When InAl3PAs3 (Pmm2) (-2.4% uniaxial strain along [001]) is calculated with r2SCAN, the energy relative to the unstrained cell is 3.047 meV/atom and the uniaxial stress, positive in tension is -1.674 GPa.
We ran AM05 on BiAlScLiO6 (R3) (+3% strain along [1-100], no Poisson relaxation) and found that its energy relative to the unstrained cell is 6.732 meV/atom and its uniaxial stress, positive in tension is 6.217 GPa.
We ran r2SCAN+D3(BJ) on BrI (Cmcm) (-3% biaxial strain in the (001) plane, other dimensions held) (remark: doubtful: two programs disagree under rev-vdW-DF2) and found that its energy relative to the unstrained cell is 4.879 meV/atom.
When As4Te3 (R-3m) ((0001) plane strained biaxially by -1.6%) is calculated with PET-OMAD-S (machine-learned potential) (remark: doubtful: it relaxed to a cell whose proportions differ from the given one's by over 8%), the energy relative to the unstrained cell is 3.130 meV/atom and the mean in-plane stress, positive in tension is -1.225 GPa.
When Al2AgCuC2O2Cl8 (P1) (-0.75% strain applied along the [010] axis) is calculated with r2SCAN+D3(BJ), the energy relative to the unstrained cell is 0.130 meV/atom and the uniaxial stress, positive in tension is -0.235 GPa.
We ran LDA on Ga2NSb (P3m1) (+3% shear strain between [1-100] and [0001]) (remark: doubtful) and found that its energy relative to the unstrained cell is 1.000 meV/atom.
We ran PET-OMAD-S (machine-learned potential) on HgCu2SiS2TeSe (P1) ((001) plane strained biaxially by -4.5%) and found that its energy relative to the unstrained cell is 19.77 meV/atom and its mean in-plane stress, positive in tension is -3.394 GPa.
We ran rigid-ion Morse (force field) on Zn2BaSi2O7 (Cmcm) (+1.5% shear deformation between [100] and [001]) (remark: doubtful: it relaxed to a cell whose proportions differ from the given one's by over 8%) and found that its energy relative to the unstrained cell is 0.539 meV/atom and its shear stress is 0.857 GPa.